## BrHHfSe in R3m, no. 160, ultrathin sheet, 1L nanosheet
HISS+SOC results
calculated energy gap: 3.13 eV

## CrKSe2 in R-3m, no. 166
r2SCAN results
effective mass of holes in the a–b plane: 1.3 mₑ
hole mass parallel to the c-axis: 6.0 mₑ